{"compound": "MoMn₄", "space_group": "I4/m, no. 87", "method": "MACE-MPA-0 (machine-learned potential)", "V/N [Å³/atom]": 12.2}
{"compound": "Sc₃InN₄", "space_group": "Pmmm, no. 47", "system": "-1.2% biaxial strain in the (010) plane", "method": "PET-OMat-S+D3(BJ) (machine-learned potential)", "V/N [Å³/atom]": 11.4}